Computed values

| compound | symmetry | method | result |
|---|---|---|---|
| cubic Pt$_3$La$_4$ | I$\bar{4}$3d | DFT-PBE | volume of the conventional unit cell 773.6 Å³; number of atoms in the cell 28 |
| monoclinic Hf$_3$S$_4$Se$_2$ | C2/m | optB88-vdW | cell volume 421.3 Å³; number of formula units Z 2 |
| orthorhombic InZnLiO$_3$ | Imm2 | DFT-r2SCAN | unit cell volume 124.3 Å³; number of atoms in the cell 12 |
| Ba3Zn3Al | C2/m | DFT-r2SCAN | unit-cell volume (28 atoms) 901.0 Å³ |
| hexagonal MgZn$_7$ | P$\bar{6}$m2 | DFT-PBE | unit cell volume 120.3 Å³; number of formula units Z 1 |
| orthorhombic Sn$_3$AlIn$_2$Ni$_6$ | Pmm2 | DFT-r2SCAN | conventional cell volume 197.2 Å³; number of atoms in the cell 12 |
| BiPTe | Pnma | DFT-PBEsol | unit-cell volume 324.4 Å³; number of formula units Z 4 |
| rhombohedral InKCs$_2$Cl$_6$ | R$\bar{3}$ | DFT-r2SCAN | volume of the conventional unit cell (hexagonal axes, 30 atoms) 990.7 Å³ |
| palladium (Pd) | - | DFT-PBEsol | volume of the conventional unit cell 58.16 Å³; number of atoms in the cell 4; volume per atom 14.54 Å³ |
| trigonal Sn$_3$C$_2$Ge | P3m1 | rev-vdW-DF2 | unit-cell volume 240.8 Å³; number of formula units Z 2 |
| tetragonal ZnMo | I4/mmm | r²SCAN+rVV10 | unit-cell volume (Z = 8) 235.1 Å³; volume per atom 14.70 Å³ |
| rock-salt TiN | Fm-3m | MEAM (force field) | unit-cell volume (8 atoms) 76.33 Å³; volume per atom 9.542 Å³ |
| rhombohedral HgZnSeTe | R3m | LAK | volume of the unit cell (hexagonal axes) 738.1 Å³; number of formula units Z 6 |
| tetragonal Rh$_2$FeSc | P4/mmm | DFT-r2SCAN | cell volume V 59.12 Å³; number of atoms in the cell 4 |
| Sc4ZrRh | C2/m | DFT-r2SCAN | volume of the conventional unit cell (Z = 2) 260.9 Å³ |
| cubic InPd$_2$Ni | F$\bar{4}$3m | PET-OMAD-S (machine-learned potential) | unit cell volume (Z = 4) 235.8 Å³ |